Computed values

r2SCAN meta-GGA run on CrFeGaMn (#119) finished: magnetic moment per atom = 0.54 Bohr magnetons per atom
HSE06 hybrid DFT run on ZrTi2V2N5 (I4/mmm), (110) surface, 6.4 Å film finished: magnetic moment per atom = 0.34 Bohr magnetons per atom
r2SCAN meta-GGA run on CuOs8Re5 (#187) finished: magnetic moment per atom = 0.00 Bohr magnetons per atom
BLYP run on Cr2FeGa (#216) (remark: doubtful) finished: magnetic moment per atom = 0.24 Bohr magnetons per atom
r2SCAN meta-GGA run on MgRh2Ta (#139) finished: magnetic moment per atom = 0.00 Bohr magnetons per atom
r2SCAN+rVV10 run on Ba4InO2 (#46) finished: magnetic moment per atom = 0.00 Bohr magnetons per atom
r2SCAN meta-GGA run on Co4Ga3V (#139) (remark: the magnetic order is undecided) finished: magnetic moment per atom = 0.00 Bohr magnetons per atom
revTPSS run on AlTa3 (#223) finished: magnetic moment per atom = 0.00 Bohr magnetons per atom
PBEsol+SOC run on Au2MnRhS4 (#3), superlattice, 1/1 stacking finished: magnetic moment per atom = 0.25 Bohr magnetons per atom
r2SCAN meta-GGA run on HfO11Sc2Si3 (#201) finished: magnetic moment per atom = 0.00 Bohr magnetons per atom
DFT (PBEsol) run on LuPtSn (#189) finished: magnetic moment per atom = 0.00 Bohr magnetons per atom
r2SCAN meta-GGA run on MoPt7Rh16 (#8) finished: magnetic moment per atom = 0.00 Bohr magnetons per atom